crystal; symmetry; functional; result
ordered W0.5Mo0.5Te2; Cc; optB88-vdW; "unit cell volume 645.4 Å³; number of atoms in the cell 24; volume per atom 26.89 Å³"
Ti5WRu4; P4/mmm; GGA-PBEsol; "volume of the unit cell 144.2 Å³; number of atoms in the cell 10; volume per atom 14.42 Å³"
Ag1 Cl7 Cs2; I4/mmm; r²SCAN; "conventional cell volume 624.3 Å³; number of atoms in the cell 20; volume per atom 31.22 Å³"
V2CrFe; Fm-3m; HSE06; "unit cell volume 185.6 Å³; number of atoms in the cell 16"
Ni2 Si2 Sr1; I4/mmm; GGA-PBEsol; "unit cell volume (Z = 2) 161.6 Å³; volume per atom 16.16 Å³"
gallium selenide; C2/m; HSE06+D3; unit-cell volume (24 atoms) 605.3 Å³
Mg2Y3Sn; P-3m1; optB86b-vdW; cell volume (Z = 1) 156.5 Å³
CaAuAl; P4/nmm; r²SCAN; "unit cell volume 132.5 Å³; number of formula units Z 2"